## cubic HfNiBi in F-43m
r2SCAN, from the optical spectrum results
Drude plasma frequency: 4.41 eV

## Zr3AlC4 in Pm-3m
r2SCAN, from the optical spectrum results
Drude plasma frequency: 4.54 eV

## orthorhombic platinum digermanide in Pnnm
r2SCAN, from the optical spectrum results
Drude plasma frequency: 4.37 eV